First-principles data

Calculations on Ca$_5$Co$_2$Sc$_2$O$_{12}$ (No. 5) with r2SCAN+U yield a splitting between the top valence band and the next same-spin band of 0.00 eV.